Calculated properties

Co13Pd2 [P-1] by DFT-HSE06 → magnetic moment per formula unit 26.50 μB
Na2NiF6 [Fm-3m] by r2SCAN+U → magnetic moment per formula unit 0.00 μB
Th2P3S [Pmma] by optB86b-vdW → magnetic moment per formula unit 0.00 μB
IrIBr2 [C2/m] by r2SCAN+rVV10 → magnetic moment per formula unit 0.00 μB
Sn6Fe6Lu [P6/mmm] by DFT-r2SCAN → magnetic moment per formula unit 0.00 μB
BiB2AsO6 [Pc] by DFT-r2SCAN → magnetic moment per formula unit 0.00 μB
PtCdSbO6 [P-31c] by DFT-r2SCAN → magnetic moment per formula unit 1.00 μB
VMg2F6 [P4_2/mnm] by r2SCAN+U (remark: the magnetic order is undecided) → magnetic moment per formula unit 3.00 μB